Calculated properties

Calculations on Au3Y3Sb4 (space group I-43d) (temperature: 600, bands: hse06, carriers: holes, doping: 19) with AMSET without the carriers' screening of phonons (r²SCAN's bands fitted to HSE06's, with spin-orbit coupling) yield a Seebeck coefficient calculated with AMSET at 600 K and a hole concentration of 10¹⁹ cm⁻³ of 524 μV K⁻¹, an AMSET power factor S²σ at optimal hole doping at 600 K of 65.7 μW/(cm K²), a p-type PF_max (AMSET, best axis, 600 K) of 65.7 μW/(cm K²), a p-type power factor anisotropy at 600 K (AMSET, best-axis peak over worst-axis value at the same doping) of 1.0 and a dimensionless figure of merit at 600 K, optimized over hole concentration, for an assumed phonon thermal conductivity of 1.90.